Calculated properties

Mg2SnGeO6 (space group R3)
functional: r²SCAN
average volume per atom: 10.5 Å³ per atom

cubic F6 Ga1 In1 K1 Na1 (space group F-43m, #216)
functional: r²SCAN
average volume per atom: 14.3 Å³ per atom

Hf3ZrN4 (space group P63/mmc)
functional: r²SCAN
average volume per atom: 11.7 Å³ per atom

RbTeO3 (space group I4mm)
functional: r²SCAN
average volume per atom: 17.0 Å³ per atom

rhombohedral Ba2 Ca3 Sr6 (space group R-3m, #166)
functional: r²SCAN
average volume per atom: 54.7 Å³ per atom

tetragonal As3 La2 Mg1 Ni4 (space group P-4m2, #115)
functional: r²SCAN
average volume per atom: 17.2 Å³ per atom

rhombohedral magnesium bromide (space group R-3m, #166)
functional: PET-MAD-S 1.6+D3(BJ) (machine-learned potential)
average volume per atom: 26.5 Å³ per atom

rhombohedral Cd1 Mg1 S4 Zn2 (space group R3m, #160), -1.2% uniaxial strain parallel to [11-20]
functional: r²SCAN
average volume per atom: 21.7 Å³ per atom

NbPo2 (space group R3m)
functional: r2SCAN+rVV10
average volume per atom: 30.2 Å³ per atom

rhombohedral Al2 As5 In6 Sb3 (space group R3m, #160)
functional: SOGGA
average volume per atom: 28.9 Å³ per atom

monoclinic Li1 Na1 O6 P2 (space group C2/c, #15)
functional: r²SCAN
average volume per atom: 11.4 Å³ per atom

orthorhombic I3 Li1 Sn1 (space group Cmc2_1, #36)
functional: r2SCAN+rVV10
average volume per atom: 38.5 Å³ per atom